Simulation summary

When FeNaO3 [Cmcm] is calculated with DFT-r2SCAN, the E_form is -1.43 eV per atom.
We ran DFT-r2SCAN on Ba3CaO8Rh2 [P-3m1] and found that its magnetic moment is 0.14 μB per atom.
We ran DFT-r2SCAN on C3S3Sc4Zr2 [C2/c] and found that its plasma frequency is 3.44 eV, its RMS Fermi velocity is 4.93 ×10⁵ m/s, its λ × ρ0 is 21.1 ×10⁻¹⁶ Ω m², its smallest principal plasma frequency is 0.70 eV, its highest plasma frequency ωp in any direction is 4.22 eV and its ρλ product along the best axis is 14.2 ×10⁻¹⁶ Ω m².
When single-layer GaTe contacted by Hf(10-10) is calculated with r²SCAN+rVV10 (remark: the sheet didn't stay whole), the work per unit area to rigidly separate the interface is 2.92 J m-2, the interfacial spacing is 2.19 angstrom, the work function Φ of the contact is 3.95 eV and the sheet-induced vacuum level shift is 0.744 eV.
We ran SG4 on sodium hexafluorostannate(IV) (Na2SnF6) [P-31m] and found that its lowest optical phonon frequency at Γ (imaginary shown as negative) is 64.59 1/cm, its relative permittivity εr (electronic contribution, averaged over directions) is 1.987, its directionally averaged long-wavelength refractive index is 1.410 and its ne − no is 0.004.
We ran DFT-r2SCAN on RbScW2O8 [P-3m1] and found that its E_above_hull is 6 meV per atom, its E_coh is 6.31 eV per atom, its density is 4.68 g/cc and its energy of formation including the spin-orbit interaction is -2.685 eV per atom.
We ran DFT-r2SCAN on As2Be2Sr [P-3m1] and found that its effective hole mass parallel to the ab plane is 0.27 m_0 and its hole eff. mass (c direction) is 0.62 m_0.
We ran r²SCAN with HSE06 band edges on substitutional praseodymium on the yttrium site in BaKO7Si2Y [P21/c] and found that its N_unpaired (excluding 4f, q = +1) is 1 and its N_unpaired (excluding 4f, q = 0) is 0.00.
We ran r²SCAN + SOC on I-copper tungsten sulfide and found that its spin splitting of the valence band is 0.00 meV, its valence-band spin-splitting constant is 0.06 eV Å, its spin-splitting energy ΔE (CB) is 35 meV and its conduction-band spin-splitting coefficient α is 0.36 eV Å.
When CoIr2NiSc4 [R-3m] (1 + 1 superlattice) is calculated with mBEEF, the near-Fermi-level density of states (DOS, window half-width ≈ 0.4 eV) is 0.515 states/eV per atom.
We ran r²SCAN+rVV10 on C3H6N8 [P-1] and found that its hole effective mass at 4° from [110] is 1.4 m_0, its hole effective mass at 22° from [10−1] is 20 m_0 and its hole effective mass at 18° from [1−11] is 38 m_0.
When Cu2PdSc6 [Immm] is calculated with DFT-r2SCAN, the E_form is -0.31 eV per atom.